Simulation summary

At the hybrid DFT (HSE06) level, interstitial Se in MgBeSe2 in I-42d shows a (0/2−) thermodynamic transition level above the valence band edge of 3.35 eV and a (0/2−) thermodynamic transition level below the conduction band edge of 0.30 eV.
At the r2SCAN+SOC level, Mo replacing Ti (site 4 of 4) in HfTi7N8 in C2/m (1 in 21) shows an electronic density of states near the Fermi level (within about 0.4 eV) of 0.408 states/eV per atom.